Simulation summary

MgGaN (space group P4/nmm), negative charge carriers (e⁻) by r2SCAN with spin–orbit coupling (remark: The undoped crystal's own electrons and holes change the coefficient by 10 μV/K or more up to 10²¹ per cm³ at 300 K, up to 10²¹ at 600 K and up to 10²¹ at 900 K, and the second set's often at heavier doping and lower temperature too. Those values hang on the overlap, and on giving electrons and holes the same relaxation time. r2SCAN can close a real gap) → maximum power factor per unit relaxation time (PF/τ) at 300 K 0.71 ×10¹⁰ W/(m K² s), maximum power factor per unit relaxation time (PF/τ) at 600 K 1.2 ×10¹⁰ W/(m K² s), maximum power factor per unit relaxation time (PF/τ) at 900 K 2.7 ×10¹⁰ W/(m K² s)
ε-Ti2N (space group P42/mnm), neutral Ti vacancy, Ti-rich by r2SCAN → E_form 3.82 eV
Ba₄Sn₃O₁₀ (space group I4/mmm), absolute temperature 600 K by r2SCAN → lattice contribution to the thermal conductivity 2.7 W/m·K, isotope-pure lattice thermal conductivity (LTC) 2.7 W/m·K, lattice contribution to the thermal conductivity with 100 nm grains 2.3 W/m·K, phonon thermal diffusivity 1.0 mm²/s, heat capacity at constant volume (Cv) 2.61 MJ/(m³ K), anharmonic phonon linewidth as a percentage of phonon frequency (weighted by heat capacity) 5.2
BaTlO₆I (space group P312) by HSE06+BSE → binding energy Eb of the lowest-energy direct exciton 0.720 eV, n(589 nm) with excitonic effects 2.006
pyrite-type ruthenium oxide by LAK (remark: in its own antiferromagnetic order) → net magnetic moment μ 0.00 μB/atom
Cu₂HgSiSe₃S (space group Cm) by r2SCAN shifted to the HSE06 gap → theoretical energy difference ΔE (absorption onset minus band gap) 0.03 eV, photon energy hν at the 10 per micron onset of direct absorption 2.09 eV, direct optical absorption coefficient α at λ = 589 nm 10 per μm, ideal PCE at 0.5 μm absorber thickness (direct transitions only) 31.2 %
BaAl₂SiS₆ (space group P1), absolute temperature 300 K by r2SCAN → κL,a 1.2 W/m·K, lattice thermal conductivity along the b axis 1.3 W/m·K, lattice thermal conductivity κl in the c direction 1.2 W/m·K
ordered Zr₀.₇₅Ti₀.₂₅O₂ (space group I4̄2m) by r2SCAN (remark: elastically unstable) → D_calc 5.61 g/cc
EuTiO₃Cl (space group C2/m) by r2SCAN → phonon cutoff frequency 782 1/cm, highest longitudinal-optic mode frequency at the Brillouin zone centre 782 1/cm, average phonon wavenumber 309 1/cm, Debye characteristic temperature from the first moment of the phonon spectrum 593 K, largest phonon DOS gap 0 1/cm, zero-point energy correction 57.5 meV per atom
KFeTi₃O₈ (space group Cm) by r2SCAN+U → shear modulus of elasticity 44 GPa, Young's modulus 119 GPa
Ti₄Mn₅Al (space group P4/m) by r2SCAN → D_calc 5.63 g/cc, cohesion energy 4.02 eV/atom, Fermi-level density of states 0.88 per eV per atom
RbKAu2F8 (space group I-4) by r2SCAN → density of states effective mass for electrons 9.0 m0, Nc at 300 K 6.7e+20 per cm³, energy separation to the next conduction band 0.06 eV, hole effective mass 26 m0, mdh* 31 m0, Nv at 300 K 4.3e+21 per cm³